Calculations on Cu₃In₂(PO₄)₄ (#14) (T = 600 K) with r²SCAN yield a median free path of the heat carriers of 32 nm, a median heat-carrier speed of 3.0 km s⁻¹ and a thermal-conductivity-weighted median phonon lifetime of 8.5 ps.
Calculations on YBi₂FeO₆ (#146) (T = 300 K) with r2SCAN+U yield a median free path of the heat carriers of 15 nm, a median heat-carrier speed of 2.0 km s⁻¹ and a thermal-conductivity-weighted median phonon lifetime of 5.8 ps.
With r2SCAN+rVV10, we obtain for GeSiTe₃ (#162) (T = 600 K) a median free path of the heat carriers of 15 nm, a median heat-carrier speed of 1.8 km s⁻¹ and a thermal-conductivity-weighted median phonon lifetime of 7.8 ps.
Calculations on SrTaAsO6 (P312) (at 300 K) with r²SCAN yield a median free path of the heat carriers of 24 nm, a median heat-carrier speed of 2.6 km s⁻¹ and a thermal-conductivity-weighted median phonon lifetime of 9.2 ps.
With r²SCAN, we obtain for Mn₃TiS₆ (#146) (T = 300 K) a median free path of the heat carriers of 20 nm, a median heat-carrier speed of 2.8 km s⁻¹ and a thermal-conductivity-weighted median phonon lifetime of 5.6 ps.
Calculations on ZnGa2O4 (Imma) (at 600 K) with r²SCAN yield a median free path of the heat carriers of 70 nm, a median heat-carrier speed of 4.0 km s⁻¹ and a thermal-conductivity-weighted median phonon lifetime of 14 ps.
Calculations on AgGaGeO4 (I-4) (at 600 K) with r²SCAN yield a median free path of the heat carriers of 5.5 nm, a median heat-carrier speed of 1.8 km s⁻¹ and a thermal-conductivity-weighted median phonon lifetime of 3.0 ps.
Calculations on Cu₃MnSe₄ (#121) (T = 300 K) with r²SCAN yield a median free path of the heat carriers of 59 nm, a median heat-carrier speed of 1.7 km s⁻¹ and a thermal-conductivity-weighted median phonon lifetime of 31 ps.
With r²SCAN, we obtain for monoclinic GaAlO₃ (T = 300 K) a median free path of the heat carriers of 71 nm, a median heat-carrier speed of 4.2 km s⁻¹ and a thermal-conductivity-weighted median phonon lifetime of 15 ps.
Calculations on KLaSiSe₄ (#4) (T = 300 K) with r2SCAN+rVV10 yield a median free path of the heat carriers of 12 nm, a median heat-carrier speed of 1.6 km s⁻¹ and a thermal-conductivity-weighted median phonon lifetime of 7.3 ps.
Calculations on LiBaAs (P-6m2) (at 300 K) with r2SCAN+rVV10 yield a median free path of the heat carriers of 20 nm, a median heat-carrier speed of 2.0 km s⁻¹ and a thermal-conductivity-weighted median phonon lifetime of 10 ps.
With r2SCAN+rVV10, we obtain for ordered CdTe₀.₇₅Se₀.₂₅ (#25) (T = 300 K) a median free path of the heat carriers of 160 nm, a median heat-carrier speed of 1.7 km s⁻¹ and a thermal-conductivity-weighted median phonon lifetime of 89 ps.
With r²SCAN, we obtain for SrLa2O4 (Fd-3m) (at 600 K) a median free path of the heat carriers of 41 nm, a median heat-carrier speed of 2.4 km s⁻¹ and a thermal-conductivity-weighted median phonon lifetime of 17 ps.
Calculations on Li6CoO4 (P42/nmc) (at 600 K) with r2SCAN+U yield a median free path of the heat carriers of 8.1 nm, a median heat-carrier speed of 4.2 km s⁻¹ and a thermal-conductivity-weighted median phonon lifetime of 1.8 ps.
Calculations on Cd2Br3F (C2/m) (at 300 K) with r2SCAN+rVV10 yield a median free path of the heat carriers of 12 nm, a median heat-carrier speed of 1.4 km s⁻¹ and a thermal-conductivity-weighted median phonon lifetime of 7.7 ps.
Calculations on MnSc₂ZrS₆ (#146) (T = 300 K) with r²SCAN yield a median free path of the heat carriers of 29 nm, a median heat-carrier speed of 2.8 km s⁻¹ and a thermal-conductivity-weighted median phonon lifetime of 8.2 ps.